First-principles data

| compound | space group | system | theory | total energy per atom referenced to zero strain [meV per atom] | shear stress [GPa] |
|---|---|---|---|---|---|
| MgGaTlSe2Te2 | No. 5 | under +3% shear between [001] and [010] | AM05 | 1.456 | 0.502 |